Compound & Symmetry & Method & Remark & Energy of mixing from ScTi2Ni3 and MgTi2Ni3 in the P4/mmm structure [meV/atom] \\
\hline
MgScTi$_4$Ni$_6$ & #139 & optB88-vdW & doubtful: it includes the strain energy of another functional's geometry & -4.262 \\